DFT results

At the r²SCAN+rVV10 level, Li₂MgAs₂ [P31m, No. 157] (remark: the crystal is unstable) shows an exothermicity of the O₂ uptake reaction of 10.91 eV per molecule.